Computed values

According to DFT (r2SCAN), beta1-F6K2Th has a volume of the unit cell (Z = 1) of 142.3 Å³. At the DFT-PBEsol level, IrNiPt2Si4 (No. 6) shows a cell volume (8 atoms) of 111.3 Å³.